compound; symmetry; case; method; electron effective mass m* [m0]
BeSe; No. 164; fixed BeS cell; M06-SX; 0.44